Sn2InSbO8 (space group C2/m, no. 12) / DFT (r2SCAN) / unit-cell volume (24 atoms): 291.6 Å³
CdPbBaF6 (space group P3m1, no. 156) / r2SCAN+U / unit-cell volume: 150.0 Å³ / number of formula units Z: 1
Pb2SnSiCGe3 (space group Amm2, no. 38) / PET-OMat-S (machine-learned potential) / unit-cell volume (16 atoms): 411.4 Å³
WNbKO6 (space group Ima2, no. 46) / r2SCAN+rVV10 / unit-cell volume: 562.3 Å³ / number of atoms in the cell: 36 / volume per atom: 15.62 Å³
Ta2K3AsS11 (space group Cc, no. 9) / BEEF-vdW / unit-cell volume (Z = 4): 1829 Å³
Sb3AsO6 (space group P-1, no. 2) / r2SCAN+rVV10 / unit-cell volume (Z = 2): 331.6 Å³
Ag2B2Te3Se (space group C2, no. 5) / PET-OMat-S (machine-learned potential) / unit-cell volume: 372.3 Å³ / number of formula units Z: 2 / volume per atom: 23.27 Å³
Sn4Pd10CoMn5 (space group R-3m, no. 166) / DFT-PBE / unit-cell volume (hexagonal axes): 968.4 Å³ / number of formula units Z: 3 / volume per atom: 16.14 Å³
Al3Zr2 (space group Fdd2, no. 43) / hybrid DFT (HSE06) / unit-cell volume: 741.3 Å³ / number of formula units Z: 8
PbBiO2I (space group I4mm) / DFT (r2SCAN) / unit-cell volume (Z = 2): 226.8 Å³ / volume per atom: 22.68 Å³
Fe3Mn3Si2 (space group R3m, no. 160) / DFT (r2SCAN) / unit-cell volume (hexagonal axes): 285.8 Å³ / number of atoms in the cell: 24
Al3InP4 (space group Pmm2, no. 25) / GFN1-xTB (tight binding) / unit-cell volume: 181.3 Å³ / number of formula units Z: 1